First-principles data

Compound  Symmetry  Case  Theory  Atomic volume [Å³/atom]
C2 N2 S1 Sc8 Se3  C2/m  -3% (001) biaxial strain  SevenNet-l3i5 (machine-learned potential)  15